Simulation summary

Calculations on monoclinic ZrSeTe [P21/m] with HSE06+D3(BJ) (remark: doubtful: it includes the strain energy of another functional's geometry) yield an energy difference ΔE with respect to the C2/m ordered configuration of 8.890 meV per atom. With BEEF-vdW, we obtain for triclinic V2MoSe6 [P1] (Cm-ordered) (remark: doubtful: it includes the strain energy of another functional's geometry) an energy difference ΔE with respect to the C2/m ordered configuration of 12.17 meV per atom. With r2SCAN, we obtain for trigonal BaY2Se3 [P-3m1] (P3m1-ordered, unlike-pair fraction 17%) (remark: doubtful) an energy difference ΔE with respect to the C2/m ordered configuration of 20.00 meV per atom.